We ran SCAN on face-centered cubic Pd and found that its unit cell volume (4 atoms) is 59.18 Å³ and its volume per atom is 14.80 Å³. When RbK2AsCl6 (R3) is calculated with r²SCAN+rVV10, the unit cell volume (hexagonal axes) is 942.6 Å³ and the number of atoms in the cell is 30. When In$_2$AlGaO$_6$ (#146) is calculated with MACE-MPA-0 (machine-learned potential), the cell volume (hexagonal axes) is 329.8 Å³ and the number of formula units Z is 3. We ran r2SCAN meta-GGA on Li$_4$Sr$_2$YAlSiN$_6$ (#8) and found that its unit-cell volume (30 atoms) is 364.2 Å³. We ran HSE06 hybrid DFT on Pb7SnS8 (Fm-3m) and found that its volume of the conventional unit cell is 1684 Å³ and its number of formula units Z is 4. We ran r²SCAN+rVV10 on SrCu$_2$Si (#194) and found that its volume of the conventional unit cell (Z = 2) is 154.2 Å³. When GaSiTe (R-3m) is calculated with r2SCAN meta-GGA, the unit cell volume (hexagonal axes) is 496.1 Å³ and the number of formula units Z is 6. When Ni$_2$BeSi (#225) is calculated with GGA-PBEsol, the conventional cell volume is 156.3 Å³, the number of formula units Z is 4 and the volume per atom is 9.770 Å³.